Task: estimate the PBE result for AgCuIn₂S₄ (I-4, tetragonal).
Answer: unit cell volume (Z = 2) 375.3 Å³ and volume per atom 23.46 Å³

Q: What does r²SCAN+rVV10 give for KMg4As3 (R-3m)?
A: The volume of the conventional unit cell (hexagonal axes) is 594.7 Å³ and the number of atoms in the cell is 24.

Q: What does rev-vdW-DF2 give for TaPtSe4 (P2/m)?
A: The unit-cell volume (6 atoms) is 138.5 Å³ and the volume per atom is 23.09 Å³.

Task: estimate the PET-OMAD-S (machine-learned potential) result for Hf₃Zr (Imm2, orthorhombic).
Answer: cell volume V 175.1 Å³ and number of atoms in the cell 8

Q: What does PBEsol give for Sn₂GeC (I2₁2₁2₁, orthorhombic)?
A: The conventional cell volume (Z = 4) is 335.2 Å³.

Task: estimate the r2SCAN result for Nb5MoN6 (P-6m2).
Answer: conventional cell volume 128.8 Å³ and number of atoms in the cell 12

Q: What does PET-MAD-S 1.6 (machine-learned potential) give for ScAl₃C₃ (P6₃/mmc, hexagonal)?
A: The conventional cell volume is 162.6 Å³ and the number of formula units Z is 2.

Task: estimate the PET-OMAD-S (machine-learned potential) result for In₄AlAs₂P₂Sb (C2, monoclinic).
Answer: unit cell volume 537.9 Å³ and number of formula units Z 2

Task: estimate the PBEsol result for ScCu₅ (F-43m, cubic).
Answer: cell volume V (24 atoms) 311.5 Å³

Task: estimate the r2SCAN result for InSb2Se4Br (C2/m).
Answer: volume of the unit cell (32 atoms) 922.6 Å³ and volume per atom 28.83 Å³

Q: What does r2SCAN give for Pa₂Cu₃Al (P6₃/mmc, hexagonal)?
A: The unit cell volume (12 atoms) is 204.1 Å³.

Q: What does PBE give for CoNi₂Cu₄ (Imm2, orthorhombic)?
A: The unit cell volume is 160.8 Å³ and the number of atoms in the cell is 14.

Task: estimate the PET-MAD-S 1.6 (machine-learned potential) result for Be₆Te₅S (Cm, monoclinic).
Answer: unit cell volume (Z = 2) 506.3 Å³

Q: What does r2SCAN give for Bi (P2₁/m, monoclinic)?
A: The unit cell volume is 360.9 Å³, the number of atoms in the cell is 10 and the volume per atom is 36.09 Å³.

Q: What does PBEsol give for Ag8Sn3 (C2/m)?
A: The unit cell volume is 406.1 Å³ and the number of atoms in the cell is 22.

Q: What does vdW-DF-cx give for Ba₃Pd₃Zn₃GaSi₂ (Cm, monoclinic)?
A: The conventional cell volume (24 atoms) is 562.4 Å³.